formula, space group, method, result
ReTl2KBr8, P2/m, r2SCAN+rVV10, cell volume V (Z = 1) 395.4 Å³
Tl2O6BrCl, R3m, PBEsol, "cell volume V (hexagonal axes, 30 atoms) 522.3 Å³"
CdRb2F4, I4/mmm, PBEsol, cell volume V 269.9 Å³; number of formula units Z 2; volume per atom 19.28 Å³
Ni2LaSi2N, I4/mmm, r²SCAN, cell volume V 172.6 Å³; number of formula units Z 2